Calculated properties

r²SCAN+rVV10 shifted to the HSE06 gap gives trigonal Br₆CsHgSc (P312) an absorption threshold for vertical transitions at α = 1 μm⁻¹ of 3.34 eV, a computed absorption onset relative to the band gap of 0.07 eV, an absorption threshold for vertical transitions at α = 10 μm⁻¹ of 3.93 eV, an α at 589 nm (direct transitions only) of 0.00 per μm and an ideal solar cell efficiency for a 0.5 μm thick absorber with direct absorption only of 2.0 %. r²SCAN shifted to the HSE06 gap gives RbH2PO4·H2O (P21/c) an absorption threshold for vertical transitions at α = 1 μm⁻¹ of 7.89 eV, a computed absorption onset relative to the band gap of 0.71 eV, an absorption threshold for vertical transitions at α = 10 μm⁻¹ of 8.93 eV, an α at 589 nm (direct transitions only) of 0.00 per μm and an ideal solar cell efficiency for a 0.5 μm thick absorber with direct absorption only of 0.0 %. r²SCAN shifted to the HSE06 gap predicts that monoclinic O₉S₂Zn₃ (P2₁/m) has an absorption threshold for vertical transitions at α = 1 μm⁻¹ of 6.73 eV, a computed absorption onset relative to the band gap of 1.10 eV, an absorption threshold for vertical transitions at α = 10 μm⁻¹ of 7.64 eV, an α at 589 nm (direct transitions only) of 0.00 per μm and an ideal solar cell efficiency for a 0.5 μm thick absorber with direct absorption only of 0.0 %. r²SCAN+rVV10 shifted to the HSE06 gap gives triclinic C₁₄H₁₃AgN₂O₁₀ (P1̄) an absorption threshold for vertical transitions at α = 1 μm⁻¹ of 3.60 eV, a computed absorption onset relative to the band gap of 0.04 eV, an absorption threshold for vertical transitions at α = 10 μm⁻¹ of 4.59 eV, an α at 589 nm (direct transitions only) of 0.00 per μm and an ideal solar cell efficiency for a 0.5 μm thick absorber with direct absorption only of 0.7 %.